Simulation summary

r2SCAN+rVV10 run on Hg(NH2)Cl [Pmma], at 300 K finished: third-order anharmonic force in classically sampled thermal configurations as a percent of the harmonic force = 19, 100 × τ_4ph⁻¹/τ_total⁻¹ for heat-carrying modes = 26
r2SCAN+U run on C6Ca3Fe2MgO18 [#2], T = 300 K finished: third-order anharmonic force in classically sampled thermal configurations as a percent of the harmonic force = 13, 100 × τ_4ph⁻¹/τ_total⁻¹ for heat-carrying modes = 13
r2SCAN+U run on Cr4F11O [#5], T = 600 K finished: third-order anharmonic force in classically sampled thermal configurations as a percent of the harmonic force = 24, 100 × τ_4ph⁻¹/τ_total⁻¹ for heat-carrying modes = 12, 100 × κC/(κP + κC) = 15
r2SCAN run on Cu2S3Si [#36], T = 600 K finished: third-order anharmonic force in classically sampled thermal configurations as a percent of the harmonic force = 28, 100 × τ_4ph⁻¹/τ_total⁻¹ for heat-carrying modes = 24, 100 × κC/(κP + κC) = 7
r2SCAN run on N3WY [#161], T = 300 K finished: third-order anharmonic force in classically sampled thermal configurations as a percent of the harmonic force = 14, 100 × τ_4ph⁻¹/τ_total⁻¹ for heat-carrying modes = 4, 100 × κC/(κP + κC) = 6
r2SCAN+rVV10 run on AgP15 [#2], T = 300 K finished: third-order anharmonic force in classically sampled thermal configurations as a percent of the harmonic force = 15, 100 × τ_4ph⁻¹/τ_total⁻¹ for heat-carrying modes = 8, 100 × κC/(κP + κC) = 7
r2SCAN run on CaO [#194], T = 300 K finished: third-order anharmonic force in classically sampled thermal configurations as a percent of the harmonic force = 16, 100 × τ_4ph⁻¹/τ_total⁻¹ for heat-carrying modes = 6, 100 × κC/(κP + κC) = 0.00
r2SCAN run on Sr3(BO3)As [P63/mmc], at 300 K finished: third-order anharmonic force in classically sampled thermal configurations as a percent of the harmonic force = 14, 100 × τ_4ph⁻¹/τ_total⁻¹ for heat-carrying modes = 8, 100 × κC/(κP + κC) = 5